Calculated properties

Al3BP3Sb (Amm2, orthorhombic) by DFT (r2SCAN) -> hole mass (harmonic mean over directions) 0.283 m_e
TaF5 (P4/n) by optB88-vdW (remark: doubtful) -> hole mass (harmonic mean over directions) 8.359 m_e
CsY2TlS4 (P-6m2) by DFT (r2SCAN) -> hole mass (harmonic mean over directions) 0.831 m_e
AlKSeTe (I212121, orthorhombic) by DFT-PBEsol -> hole mass (harmonic mean over directions) 0.565 m_e, shear modulus (Hill average) 7.77 GPa, Young's modulus (Hill average) 20.94 GPa, Poisson's ratio (Hill average) 0.347, longitudinal speed of sound in a polycrystal 3.053 km/s